LaIr5/4H-SiC (000-1) interface
functional: r2SCAN with HSE06 band edges
remark: this method failed its lab check
hole barrier: 2.01 eV

GaN covered by Hf0.5Ti0.5O1.71N0.19
functional: r2SCAN with hybrid band edges
remark: a learned potential made the glass
hole barrier: 0.324 eV

crystalline Ru3Os on top of Al2O3
functional: r2SCAN with HSE06 band edges
remark: a learned potential made the glass; doubtful
hole barrier: 3.764 eV

crystalline Zn on amorphous Al2O3 with 2 O/nm² between them
functional: r2SCAN with HSE06 band edges
remark: a learned potential made the glass; doubtful
hole barrier: 4.212 eV

4H-SiC covered by Pr2Zr2O7
functional: r2SCAN with hybrid band edges
remark: a learned potential made the glass; 4f levels left out
hole barrier: 2.08 eV

CoSi on top of ZrO2
functional: r2SCAN with HSE06 band edges
remark: a learned potential made the glass; doubtful
hole barrier: 3.80 eV

Ta3Ir on top of HfO2
functional: r2SCAN with HSE06 band edges
remark: a learned potential made the glass; doubtful
hole barrier: 4.104 eV

3C-SiC (100) covered by SiO2
functional: r2SCAN with HSE06 band edges
remark: a learned potential made the glass; this method missed its lab check
hole barrier: 1.68 eV
photoemission threshold: 4.88 eV
experiment: the interface of SiO2 with SiC (3C): valence band offset = 2.9 eV (SiC's edge is the higher)

GaN covered by Si0.6Pr0.4O1.8
functional: r2SCAN with hybrid band edges
remark: a learned potential made the glass; 4f levels left out
hole barrier: 1.194 eV

crystalline Ta3W on top of HfO2
functional: r2SCAN with HSE06 band edges
remark: a learned potential made the glass; doubtful
hole barrier: 4.093 eV

largely disordered Zr3Ni on top of HfO2
functional: r2SCAN with HSE06 band edges
remark: a learned potential made the glass; doubtful
hole barrier: 4.401 eV

largely disordered BaNb on top of Al2O3, with 7 O/nm² at the interface
functional: r2SCAN with HSE06 band edges
remark: a learned potential made the glass; doubtful
hole barrier: 5.174 eV